MACE-MPA-0+D3(BJ) (machine-learned potential) run on Mo4S3Se5 (space group P3m1) finished: unit cell volume (12 atoms) = 231.8 Å³
PBE run on Ag3Ni3HoBa5 (space group #26) finished: unit cell volume (Z = 2) = 733.7 Å³, volume per atom = 30.57 Å³
r²SCAN run on In4Cd3ZnMg4 (space group #215) finished: unit cell volume = 289.3 Å³, number of formula units Z = 1, volume per atom = 24.11 Å³
PBEsol run on VTiLiN3 (space group #44) finished: unit cell volume = 102.7 Å³, number of formula units Z = 2, volume per atom = 8.560 Å³
SevenNet-l3i5 (machine-learned potential) run on ScAg3As2O8 (space group C2/m) finished: unit cell volume = 398.2 Å³, number of formula units Z = 2
optPBE-vdW run on Zn2SnSiBi4 (space group #82) finished: unit cell volume = 549.5 Å³, number of formula units Z = 2
PBEsol run on Hf3Mn2Si4 (space group #12) finished: unit cell volume (18 atoms) = 270.5 Å³, volume per atom = 15.03 Å³
HSE06 run on BeCdGe2P4 (space group I-42m) finished: unit cell volume = 315.4 Å³, number of formula units Z = 2, volume per atom = 19.71 Å³
r²SCAN run on BaIrGe3 (space group Fmm2) finished: unit cell volume = 426.0 Å³, number of atoms in the cell = 20
GFN1-xTB (tight binding) run on InGa3O6 (space group #146) finished: unit cell volume (hexagonal axes, 30 atoms) = 331.9 Å³
PBE run on CrDyBa3S6 (space group #167) finished: unit cell volume (hexagonal axes, Z = 6) = 1693 Å³
r²SCAN+U run on AuO (space group #55) finished: unit cell volume = 132.1 Å³, number of formula units Z = 4